First-principles data

formula & space group & case & functional & average lattice thermal conductivity at 150 K from the Boltzmann transport equation with r2SCAN [W/(m·K)] & lowest directional κ$_{L}$ at 150 K (r2SCAN, phonon BTE) [W/(m·K)] & ratio of κ$_{L}$ in the most conductive direction to that in the least conductive at 150 K (Boltzmann transport, r²SCAN) & average phonon linewidth-to-frequency ratio at 150 K from the Boltzmann transport equation with r2SCAN [%] & off-diagonal share of the lattice thermal conductivity at 150 K from r2SCAN Boltzmann transport [%] & κ$_{l}$,avg at T = 150 K and grain size d = 20 nm from r²SCAN Boltzmann transport calculations [W/(m·K)] \\
\hline
Na6CdCl8 & Fm-3m & temperature: 150, grain: 20 & Boltzmann equation in r²SCAN & 3.01 & 3.01 & 1.00 & 1.74 & 10.92 & 1.64 \\